First-principles data

When FePt9W2 [P4/mmm] is calculated with r2SCAN-L (remark: doubtful), the unit cell volume (12 atoms) is 185.5 Å³.

When AuAg2Cl3 [Cmcm] is calculated with SevenNet-0 (machine-learned potential) (remark: doubtful: it relaxed to a cell whose proportions differ from the given one's by over 8%), the unit cell volume is 559.6 Å³ and the number of formula units Z is 4.

When AlCo2In [P-3m1] is calculated with r²SCAN, the unit cell volume (12 atoms) is 159.3 Å³ and the volume per atom is 13.27 Å³.

We ran r2SCAN+U on CoNaO2 [I-42d] and found that its unit cell volume is 212.5 Å³ and its number of formula units Z is 4.

We ran GGA-PBE on Cu7In3 [C2] and found that its unit cell volume is 303.1 Å³, its number of formula units Z is 2 and its volume per atom is 15.16 Å³.

When B3InN4 [P-43m] is calculated with GGA-PBEsol, the unit cell volume (Z = 1) is 63.88 Å³.

When Li2TlGaTe4 [I-4] is calculated with PBEsol+D3(BJ), the unit cell volume is 476.6 Å³, the number of atoms in the cell is 16 and the volume per atom is 29.78 Å³.

When NaLi3C4 [Pmm2] is calculated with GGA-PBE, the unit cell volume is 107.9 Å³, the number of atoms in the cell is 8 and the volume per atom is 13.49 Å³.

When TmAu2 [I4/mmm] is calculated with GGA-PBE, the unit cell volume is 123.2 Å³ and the number of atoms in the cell is 6.

We ran HSE on AlAsGa3P3 [Pmm2] and found that its unit cell volume is 168.2 Å³ and its number of formula units Z is 1.

We ran r2SCAN+SOC on Pt3Ta [P-6m2] and found that its unit cell volume (Z = 1) is 63.41 Å³.

We ran SevenNet-l3i5 (machine-learned potential) on AuO4Pr2 [I4/mmm] and found that its unit cell volume (Z = 2) is 216.0 Å³.

When Al4La2MgZn3 [P-4m2] is calculated with PET-OMAD-S (machine-learned potential), the unit cell volume is 201.6 Å³ and the number of atoms in the cell is 10.

We ran GGA-PBE on wurtzite GaP [P63mc] and found that its unit cell volume is 83.44 Å³, its number of atoms in the cell is 4 and its volume per atom is 20.86 Å³.

When La3Ni8Y [R3m] is calculated with r²SCAN, the unit cell volume (hexagonal axes, Z = 3) is 575.3 Å³.

When Ga2InO6Sc [R3] is calculated with WC, the unit cell volume (hexagonal axes) is 328.2 Å³, the number of atoms in the cell is 30 and the volume per atom is 10.94 Å³.